DFT results

C18H10Br2N2O4 in No. 14 (at 0.5 gigapascals) was studied in r2SCAN+D3(BJ) (remark: doubtful: the cell's symmetry or starting geometry may have kept it from a lower structure), where its shortest distance from O to its first shell of neighbours equals 1.234 Å and its longest distance from O to its first shell of neighbours equals 1.255 Å.